Simulation summary

Nb₆MoCo (I4/mmm)
functional: r²SCAN
absorption of a small sphere in water (400 to 700 nm): 11 μm²/μm³
absorption of a small sphere in water (700 to 1350 nm): 3.2 μm²/μm³

MgIrGa (I4mm), 193Ir Mössbauer spectroscopy
functional: r²SCAN
isomer shift against Ir metal (Ir): -0.61 mm/s